First-principles data

1. layered double perovskite La$_2$CuSnO$_6$, (0 0 1) facet: DFT-r2SCAN adsorption energy of whole H2 in r2SCAN -0.19 eV